{"compound": "Ag1 Au1 Cu4", "space_group": "C2/m", "method": "PET-MAD-S 1.6 (machine-learned potential)", "unit-cell volume [Å³]": 325.8, "number of formula units Z": 4}
{"compound": "Al6 Au3 Co1", "space_group": "P3m1", "method": "DFT (r2SCAN)", "volume of the conventional unit cell [Å³]": 162.7, "number of formula units Z": 1}
{"compound": "Ca7As3O2", "space_group": "I4/mmm", "method": "DFT (r2SCAN)", "unit cell volume (Z = 2) [Å³]": 521.3}
{"compound": "O1 Pb1", "space_group": "P4/nmm", "method": "DFT-PBE", "cell volume V (Z = 2) [Å³]": 92.40}
{"compound": "CdI2-type TiTe2", "method": "r²SCAN+rVV10", "unit-cell volume (3 atoms) [Å³]": 82.17}
{"compound": "Ca1 P2 Zn2", "space_group": "P-3m1", "method": "DFT (r2SCAN)", "volume of the conventional unit cell [Å³]": 95.05, "number of atoms in the cell": 5}
{"compound": "rhombohedral LaGaO3", "space_group": "R-3c", "method": "DFT (LDA)", "volume of the unit cell (hexagonal axes) [Å³]": 341.6, "number of atoms in the cell": 30}
{"compound": "acetic acid (C2H4O2)", "space_group": "Pna2_1", "method": "HSE06+D3(BJ)", "volume of the unit cell [Å³]": 297.4, "number of formula units Z": 4}
{"compound": "Fe5 Ge1 Nb4", "space_group": "P4/mmm", "method": "DFT (r2SCAN)", "conventional cell volume (Z = 1) [Å³]": 144.4}
{"compound": "Br1 C1 N1", "space_group": "Pmmn", "method": "rev-vdW-DF2", "unit cell volume [Å³]": 130.5, "number of formula units Z": 2}
{"compound": "Pa2AlC2", "space_group": "Cmcm", "method": "DFT (r2SCAN)", "cell volume (20 atoms) [Å³]": 336.4}
{"compound": "ordered Ta0.5Nb0.5C", "space_group": "P-6m2", "method": "DFT (LDA)", "unit cell volume [Å³]": 50.69, "number of atoms in the cell": 4}
{"compound": "Be1 Ca1 P2 Se3 Te3", "space_group": "P1", "method": "PET-MAD-S 1.6+D3(BJ) (machine-learned potential)", "cell volume V [Å³]": 281.0, "number of formula units Z": 1}
{"compound": "Ag2 Be1 Cs2 P2", "space_group": "C2/m", "method": "hybrid DFT (HSE06)", "volume of the conventional unit cell (Z = 2) [Å³]": 490.0, "volume per atom [Å³]": 35.00}
{"compound": "Ag2MoO4", "space_group": "Fd-3m", "method": "DFT (r2SCAN)", "unit cell volume (Z = 8) [Å³]": 804.2, "volume per atom [Å³]": 14.36}
{"compound": "Ge2 In2 N1 Y2", "space_group": "I4/mmm", "method": "PET-OMAD-S (machine-learned potential)", "unit cell volume (14 atoms) [Å³]": 291.1}
{"compound": "Ca1 In5 La2 Sc2", "space_group": "P4/mbm", "method": "DFT (r2SCAN)", "unit cell volume (Z = 2) [Å³]": 541.6, "volume per atom [Å³]": 27.08}
{"compound": "BaSr2Cd2O5", "space_group": "C2/m", "method": "DFT (r2SCAN)", "unit cell volume [Å³]": 322.3, "number of formula units Z": 2, "volume per atom [Å³]": 16.12}
{"compound": "Sc5Ge2", "space_group": "C2/c", "method": "DFT (r2SCAN)", "conventional cell volume (28 atoms) [Å³]": 609.6}
{"compound": "Br4 Fr2 I1 Sb1", "space_group": "I4mm", "method": "DFT-PBEsol", "volume of the unit cell [Å³]": 684.2, "number of atoms in the cell": 16}
{"compound": "cubic perovskite LaScO3", "space_group": "Pm-3m", "method": "MACE-MPA-0+D3(BJ) (machine-learned potential)", "unit cell volume (5 atoms) [Å³]": 66.25}
{"compound": "Cu1 Nb1 O3", "space_group": "R-3", "method": "DFT (LDA)", "unit cell volume (hexagonal axes, 30 atoms) [Å³]": 325.8}
{"compound": "Ag4 Cu1 Li1", "space_group": "Amm2", "method": "DFT (r2SCAN)", "unit-cell volume (12 atoms) [Å³]": 192.3}
{"compound": "ilmenite-type MnSnO3", "space_group": "R-3", "method": "MACE-MPA-0 (machine-learned potential)", "volume of the conventional unit cell (hexagonal axes) [Å³]": 377.6, "number of atoms in the cell": 30, "volume per atom [Å³]": 12.59}
{"compound": "Cu1 Sr1", "space_group": "P6_3/mmc", "method": "MS-B86bl", "unit cell volume (8 atoms) [Å³]": 255.9}
{"compound": "O3 Sb1 Sc1", "space_group": "C2/m", "method": "hybrid DFT (HSE06)", "cell volume V (Z = 4) [Å³]": 282.9}
{"compound": "Ta2VN3", "space_group": "P-6m2", "method": "DFT-PBEsol", "unit cell volume (6 atoms) [Å³]": 59.81}
{"compound": "Br1 Cl2 Pt1", "space_group": "C2/c", "method": "DFT-PBEsol", "volume of the unit cell (Z = 8) [Å³]": 763.8}
{"compound": "Ge3 Hf3 N8", "space_group": "Imm2", "method": "optB88-vdW", "volume of the conventional unit cell (Z = 2) [Å³]": 347.4}
{"compound": "Fe2CoPd", "space_group": "P4/mmm", "method": "DFT-PBE", "cell volume V [Å³]": 51.14, "number of atoms in the cell": 4, "volume per atom [Å³]": 12.78}
{"compound": "ordered W0.5Mo0.5S1.5Se0.5", "space_group": "P3m1", "method": "PBE+D3(BJ)", "unit cell volume [Å³]": 215.0, "number of atoms in the cell": 12}
{"compound": "Ag1 Cr1 S2", "space_group": "R3m", "method": "PBE+U", "unit cell volume (hexagonal axes) [Å³]": 228.6, "number of atoms in the cell": 12}